First-principles data

Measurements on SiO2 (amorphous) find an electron mass of 0.5 m_e (film, tunnelling effective mass, thermally grown thin oxide, Fowler-Nordheim tunnelling). We ran GGA-PBEsol on keatite (silica) (ε_[110] = -3%, uniaxial) and found that its me* is 0.54 mₑ.
When Ba6P2NF3 [C2/m] is calculated with r2SCAN+rVV10, the me* is 0.64 mₑ.
When C15H11F3N2O2Pd [Cc] is calculated with r2SCAN+rVV10, the me* is 2.80 mₑ.
When C6H4ClNO2 [P1] (at 2 GPa) is calculated with rVV10, the me* is 2.84 mₑ.